Simulation summary

crystal	symmetry	functional	result
Cu2CdSnS4	#5	MACE-MPA-0 (machine-learned potential)	cell volume (Z = 2) 349.2 Å³; volume per atom 21.82 Å³
Pt4B	P-3m1	r2SCAN	unit cell volume (10 atoms) 137.7 Å³; volume per atom 13.77 Å³
β-CuCNS	#160	PET-OMat-S (machine-learned potential)	unit cell volume (hexagonal axes, 12 atoms) 210.3 Å³
Cs2CeF6	#63	r²SCAN+rVV10	cell volume 679.7 Å³; number of atoms in the cell 36; volume per atom 18.88 Å³